Simulation summary

[PBEsol+DMFT] anti-CdI2-type Ti2O, +4.5% shear, axes [0001] and [1-100]: γel = 3.057 mJ/(mol K²)
[PBEsol+DMFT] Sc3NiGa2Al3 (space group P-62m): γel = 6.768 mJ/(mol K²)
[PBEsol+DMFT] hexagonal Ni2PTe2 (space group P63/mmc): γel = 7.250 mJ/(mol K²)
[PBEsol+DMFT] triclinic FeN4 (space group P-1), -3% biaxial strain parallel to (001), zero out-of-plane strain: γel = 4.350 mJ/(mol K²)